Simulation summary

Mg11MnB4N12 (I4/mmm, No. 139), middle pair
functional: hybrid DFT (HSE06)
minimum Mn–Mn separation: 3.863 angstrom